Simulation summary

CuCl(110) [F4̄3m]/CuAlS₂(110) [I4̄2d] interface by HSE06 (remark: this method missed its lab check) => VBM of CuCl relative to CuAlS₂ 0.04 eV, CBM of CuCl relative to CuAlS₂ -0.73 eV
Ag₂HgSiS₂Se₂ [Fmm2] by r²SCAN+SOC => E_f -0.38 eV per atom
CaZn2(AsO4)2·4H2O [Pc] by r²SCAN => c-axis hole effective mass 12 m_e, hole eff. mass (b direction) 46 m_e
RuB [P6̄m2] by r²SCAN (remark: without LO-TO splitting) => highest-frequency Γ mode without LO–TO splitting 544 cm-1